Computed values

| Crystal | Space group | System | Theory | Remark | Result |
|---|---|---|---|---|---|
| NpCa2Cs2O6 | C2/m | - | r2SCAN+U | - | net spin moment 0.09 μ_B/atom |
| K2Ta3Cl9 | C2/m | - | r2SCAN+rVV10 | - | calculated minimum vertical gap between the valence and conduction bands 1.49 eV; calculated band gap with SOC 1.35 eV |
| Bi2Si3O9 | P6_3/m | bismuth-site lead (Pb_Bi), optimal growth conditions for forming the defect | r2SCAN with HSE06 band edges | - | ΔH_f (E_F = E_VBM + E_g/2) 0.13 eV |
| LuAl3C3 | P63/mmc | (10-11) surface | DFT (r2SCAN) | may be polar | surface energy per unit area 2.22 J m-2 |
| NiTlFrF6 | Imma | - | r2SCAN+U | - | cell volume per atom 17.8 A^3/atom |
| SnSc6Se4 | Cmcm | - | DFT (r2SCAN) | - | average Bader volume per Sc atom 13.3 Å3; average Bader volume per Sn atom 40.6 Å3; average Bader volume per Se atom 29.2 Å3 |
| Sr2YAg5S6 | C2/m | S vacancy, site 4i at 0.16 0 0.11, in the growth that favours it most | r2SCAN with HSE06 band edges | - | ΔH_f (E_F = E_VBM + E_g/2) 1.50 eV |
| BiRbS2 | R-3m | - | AMSET without the carriers' screening of phonons (r2SCAN's bands fitted to HSE06's, with spin-orbit coupling) | - | POP share of the total electron scattering rate at 900 K (pure crystal) 95 %; AMSET n-type PF_best/PF_worst at 900 K and the optimal doping for the best axis 120.6; (S²σ)_max along the best-performing axis (n-type, T = 900 K, AMSET) 4.1 μW/(cm K²); AMSET n-type conductivity at 900 K for n = 10¹⁹ cm⁻³ 12 S/cm; μ_n from AMSET at 900 K and 10¹⁹ electrons/cm³ 7 cm2/V·s |
| C6Cl10 | P21/c | - | r2SCAN+rVV10 | - | mean Bader effective charge Q_B of C 0.25 e; mean Bader effective charge Q_B of Cl -0.15 e |
| kalsilite (AlKSiO4) | P6_3 | - | DFT (r2SCAN) | - | maximum Pockels coefficient r_max 0.88 pm/V; maximum electro-optic figure of merit n³r 3.16 pm/V; max. EO figure of merit n³r/ε_r (ε_r parallel to the field) 0.49 pm/V |
| Sc2Zr2GeO12B2(011) | C2 | - | DFT (r2SCAN) | - | surface energy per unit area 1.20 J m-2 |
| Ba2MgTeO6 | Fm-3m | - | HSE06@PBE | - | calculated band gap E_g 3.83 eV |
| Hf2Ta2CN3 | Cmmm | on the lattice of Hf2Zr2CN3 | hybrid DFT (HSE06) | - | electronic density of states near the Fermi level (within about 0.2 eV) 0.273 states/eV per atom |
| Cu3MgSr2As4 | P-4m2 | - | DFT (r2SCAN) | - | interband contribution to ε_2 at 0.5 eV 6.9; interband contribution to ε_2 at 0.75 eV 5.7; interband contribution to ε_2 at 1 eV 4.6; interband contribution to ε_2 at 1.25 eV 4.0; interband contribution to ε_2 at 1.5 eV 3.7; interband contribution to ε_2 at 2 eV 5.3 |
| GaAuTe4 | C2/m | - | hybrid DFT (HSE06) | - | calculated band gap with SOC 0.00 eV |
| Ag4ScY | Cmmm | - | DFT (r2SCAN) | - | formation energy from the elements -0.29 eV/atom |
| C5H12F5N2P | Cc | - | r2SCAN+rVV10 | - | electron effective mass along an axis tilted 7 degrees from [101] 2.5 m₀; electron effective mass along an axis tilted 23 degrees from [10−1] 7.7 m₀ |
| ZnCu3Pd4 | I4/mmm | - | DFT (r2SCAN) | - | real part of the dielectric function at 633 nm -8.3; imaginary part of the dielectric constant at a wavelength of 633 nm 21 |
| film of AgCl(110) [Fm-3m] on Ge(110) [Fd-3m], coincidence cell 3 | - | - | r2SCAN+rVV10 | - | work of interfacial separation 1.26 J m-2; shortest interatomic distance across the interface 2.39 angstrom; interface dipole (ID) 0.467 eV |
| Zr2Hf2O(100) | P4/mmm | sites: 1 | RPA, on RPBE's structures | - | adsorption energy ΔE_ads of H at the random-phase approximation (RPA) level -0.78 eV |
| Bi2ZnBa2 | Ibam | free holes | r2SCAN+SOC | The undoped crystal's own electrons and holes change the coefficient by 10 μV/K or more up to 10²⁰ per cm³ at 300 K, up to 10²⁰ at 600 K and up to 10²⁰ at 900 K, and the second set's often at heavier doping and lower temperature too. Those values hang on the overlap, and on giving electrons and holes the same relaxation time. r2SCAN can close a real gap. HSE06 gives these bands no gap | thermoelectric power at 600 K and a carrier density of 1e+18 cm⁻³ 20 uV/K; thermoelectric power at 600 K and a carrier density of 1e+19 cm⁻³ 24 uV/K; thermoelectric power at 600 K and a carrier density of 1e+20 cm⁻³ 58 uV/K; thermoelectric power at 600 K and a carrier density of 1e+21 cm⁻³ 40 uV/K |
| GaZnCu2Sr | Imm2 | - | DFT (r2SCAN) | - | formation energy from the elements -0.19 eV/atom |
| VKHFCl2 | Pmmm | - | DFT (r2SCAN) | doubtful: it includes the strain energy of another functional's geometry | ΔH_mix relative to KVF2Cl2 (P4/mmm) and KVH2Cl2 (P4/mmm) -9.935 meV atom⁻¹ |
| film of SiB3(110) [Imma] on BaSnO3(110) [Pm-3m] | - | - | r2SCAN+rVV10 | - | work of interfacial separation 2.71 J m-2; shortest interatomic distance across the interface 1.39 angstrom; interface dipole (ID) -0.0598 eV |
| CuHo5S4 | C2/m | - | DFT (r2SCAN) | - | cell volume per atom 21.0 A^3/atom |
| Sb4Se3S3 | P2_1/m | - | r2SCAN+rVV10 | - | per-atom electron population of the occupied Sb(5s) states 1.9; occupied Sb 5s band center relative to the valence band maximum -8.22 eV; per-atom electron population of the occupied Sb(5p) states 2.4; per-atom electron population of the occupied Se(4p) states 4.4; occupied Se 4p band center relative to the valence band maximum -2.44 eV; per-atom electron population of the occupied S(3p) states 4.6 |
| SnCuF6(10-1) | P-1 | top layer a half-occupied layer of F, then 2 F, CuSn, 2 F and 2 F, from the bulk band edges | hybrid DFT (HSE06) | - | conduction band minimum below the vacuum level 5.33 eV |
| P42/mnm MgF2(110) on P42/nmc ZrO2(100) | - | - | r2SCAN+rVV10 | - | work of interfacial separation 0.805 J m-2; shortest interatomic distance across the interface 2.03 angstrom; interface dipole (ID) 1.77 eV |
| NiMg4 | Ibam | - | DFT (r2SCAN) | - | Fermi-level density of states 0.35 per eV per atom |
| In2Ni2La | C2/m | - | DFT (r2SCAN) | - | λ_e-ph 0.35; relative contribution of the three lowest phonon branches to λ 32 %; superconducting critical temperature T_c 0.00 K; superconducting critical temperature T_c (anisotropic calculation) 0.10 K; renormalized Sommerfeld coefficient γ_0(1 + λ_ep) 8.7 mJ/(K² mol of formula units); density of states at the Fermi level for both spins 0.55 per eV per atom |
| GdZnSbO | P4/nmm | - | DFT (r2SCAN) | - | shear modulus 31 GPa; Young's modulus 81 GPa |
| PdAsSe3 | P2_1/m | - | r2SCAN+rVV10 | - | real part of the dielectric function at 633 nm 5.6; imaginary part of the dielectric constant at a wavelength of 633 nm 26 |